Simulation summary

| formula | symmetry | functional | remark | magnetic moment per formula unit [μB] |
|---|---|---|---|---|
| PdPt31S32 | Immm | r2SCAN meta-GGA | - | 0.00 |
| Bi<sub>2</sub>La<sub>4</sub>Ni | I-42d, no. 122 | DFT (PBEsol) | - | 0.00 |
| Nb<sub>2</sub>Ta<sub>5</sub>Te | P2<sub>1</sub>/c, no. 14 | r2SCAN meta-GGA | - | 0.00 |
| S<sub>16</sub>Ta<sub>9</sub> | P6<sub>3</sub>mc, no. 186 | r²SCAN+rVV10 | - | 0.00 |
| WC-type TaC | P-6m2 | r2SCAN meta-GGA | - | 0.7 |
| FeN<sub>3</sub>Sr<sub>3</sub> | P6<sub>3</sub>/m, no. 176 | PW91 | not the ground state | 2.09 |
| MnO<sub>2</sub>Pt | R-3m, no. 166 | r2SCAN meta-GGA | another spin order may be lower | 3.90 |
| Lu2BiO2 | I4/mmm | r²SCAN+rVV10 | - | 0.00 |
| AuBi<sub>4</sub>O<sub>28</sub>RhSn<sub>6</sub>Y<sub>4</sub> | P2, no. 3 | r²SCANh | - | 0.00 |
| Ag<sub>4</sub>Se<sub>5</sub>Sn | P2<sub>1</sub>/c, no. 14 | r²SCAN+rVV10 | - | 0.00 |
| D022 Ni<sub>3</sub>V | - | r2SCAN meta-GGA | - | 0.00 |
| NaBa2O | Cmme | DFT (PBE) | - | 0.00 |
| InNaSe<sub>2</sub> | R-3m, no. 166 | r2SCAN meta-GGA | - | 0.00 |
| In<sub>2</sub>O<sub>3</sub> | Pnma, no. 62 | r2SCAN meta-GGA | - | 0.00 |
| MgNbO3F | Pc | r2SCAN meta-GGA | - | 0.00 |
| AlCu<sub>2</sub>InTe<sub>4</sub> | I-4, no. 82 | HSE06 hybrid DFT | - | 0.00 |